First-principles data

We ran DFT (r2SCAN) on trigonal Hg2AuTaF6 [No. 162] and found that its conventional cell volume (Z = 1) is 158.0 Å³ and its volume per atom is 15.80 Å³. When CrPtSb [F-43m] is calculated with DFT (r2SCAN), the volume of the unit cell (Z = 4) is 238.3 Å³. We ran DFT (r2SCAN) on AlB2-type zirconium diboride [No. 191] and found that its unit cell volume (3 atoms) is 30.79 Å³. When orthorhombic TaNbRuPt [No. 47] is calculated with DFT (r2SCAN), the unit-cell volume (4 atoms) is 63.68 Å³. When ZnSe [P-3m1] is calculated with r²SCAN+rVV10, the cell volume (52 atoms) is 1445 Å³. When tetragonal TaGeSi [No. 107] is calculated with PET-MAD-S 1.6 (machine-learned potential), the conventional cell volume (6 atoms) is 90.75 Å³. We ran DFT (PBE) on cubic Mg2Mn6Pt4Si [No. 227] and found that its volume of the conventional unit cell (Z = 8) is 1837 Å³. We ran DFT (r2SCAN) on hexagonal ZrTaN2 [No. 194] and found that its volume of the conventional unit cell is 89.92 Å³ and its number of atoms in the cell is 8. When double perovskite Pb2MgTeO6 [No. 148] is calculated with r²SCAN+rVV10, the conventional cell volume (hexagonal axes, Z = 3) is 378.9 Å³. We ran DFT (r2SCAN) on tetragonal TaNbSn4 [No. 97] and found that its cell volume V is 268.4 Å³ and its number of formula units Z is 2. When orthorhombic Ge4SSe2Te [No. 65] is calculated with DFT (LDA), the volume of the conventional unit cell is 351.1 Å³ and the number of formula units Z is 2. When tetragonal Cr4Ir5Zn [No. 123] is calculated with DFT (r2SCAN), the unit cell volume (10 atoms) is 136.0 Å³ and the volume per atom is 13.60 Å³. We ran PET-OMAD-S (machine-learned potential) on SrMg2Bi2 [P-3m1] and found that its unit cell volume is 156.6 Å³ and its number of atoms in the cell is 5. When tetragonal Cu2SnCl4 [No. 97] is calculated with r²SCAN+rVV10, the unit cell volume (Z = 2) is 299.0 Å³ and the volume per atom is 21.36 Å³. When rhombohedral PbSi7C8 [No. 160] is calculated with PET-OMAD-S (machine-learned potential), the unit cell volume (hexagonal axes, Z = 3) is 537.7 Å³ and the volume per atom is 11.20 Å³. When trigonal In8N3As4Bi [No. 156] is calculated with DFT (r2SCAN), the unit cell volume is 388.5 Å³, the number of atoms in the cell is 16 and the volume per atom is 24.28 Å³. We ran LDA+U on monoclinic iron oxybromide (FeOBr) [No. 13] and found that its volume of the unit cell is 102.1 Å³ and its number of atoms in the cell is 6. When MnNi3Te2Se2 [Cmm2] is calculated with DFT (r2SCAN), the cell volume is 330.3 Å³ and the number of formula units Z is 2. We ran DFT (r2SCAN) on Ru5Rh4 [I4/mmm] and found that its volume of the conventional unit cell (Z = 2) is 245.0 Å³. When monoclinic Sr2ZrPbO6 [No. 6] is calculated with SevenNet-0 (machine-learned potential), the unit-cell volume (10 atoms) is 195.8 Å³. When 4Hb-tantalum disulfide is calculated with HSE06+D3(BJ), the cell volume (12 atoms) is 213.8 Å³. We ran r²SCAN+rVV10 on tetragonal Sr5Cd3Sb3F7 [No. 129] and found that its unit cell volume is 750.6 Å³, its number of atoms in the cell is 36 and its volume per atom is 20.85 Å³. When rhombohedral Li6LuN3 [No. 166] is calculated with hybrid DFT (HSE06), the volume of the unit cell (hexagonal axes, 30 atoms) is 329.7 Å³ and the volume per atom is 10.99 Å³. When orthorhombic HfTaTi2O8 [No. 47] is calculated with DFT (r2SCAN), the cell volume (Z = 1) is 136.7 Å³. When Cr2MoIr6Zn3 [Cmmm] is calculated with hybrid DFT (HSE06), the unit cell volume (Z = 2) is 325.3 Å³ and the volume per atom is 13.55 Å³. We ran WC on tetragonal KScRu2O6 [No. 121] and found that its cell volume V (Z = 2) is 225.2 Å³. When tetragonal Ta2MoSn [No. 131] is calculated with DFT (r2SCAN), the volume of the conventional unit cell (8 atoms) is 142.2 Å³ and the volume per atom is 17.78 Å³. When monoclinic CuGaSSe [No. 9] is calculated with DFT (PBEsol), the cell volume is 317.2 Å³ and the number of formula units Z is 4. We ran SevenNet-0 (machine-learned potential) on V2Ni3Pd [Pmm2] and found that its unit cell volume is 72.74 Å³, its number of atoms in the cell is 6 and its volume per atom is 12.12 Å³. We ran hybrid DFT (HSE06) on tetragonal Cu2IrMg [No. 123] and found that its unit cell volume is 53.96 Å³ and its number of formula units Z is 1. When trigonal MgZn5Te6 [No. 156] is calculated with DFT (PBEsol), the unit cell volume (12 atoms) is 345.1 Å³. We ran DFT (PBEsol) on tetragonal Ti2Cu2WRu3 [No. 99] and found that its volume of the unit cell is 109.3 Å³ and its number of atoms in the cell is 8.